Computed values

| Crystal | Space group | System | Functional | Remark | Energy cost of swapping two nearby atoms [eV] |
|---|---|---|---|---|---|
| Fe₃Co | P4/mmm, no. 123 | Co–Fe antisite pair, charge: 0 | r²SCAN | - | 0.00 |
| filled skutterudite SrRu₄Sb₁₂ | - | Sb–Sr antisite pair, charge: 0 | r²SCAN | ends as another defect, in which an exchanged atom lies far from the site that it was given | 2.69 |
| HfTe₃ | P2₁/m, no. 11 | Hf–Te antisite pair, charge: 0 | r²SCAN+rVV10 | ends as another defect, in which an exchanged atom lies far from the site that it was given | 2.66 |
| CaRh₂B₂ | Fddd, no. 70 | B–Rh antisite pair, charge: 0 | r²SCAN | - | 2.93 |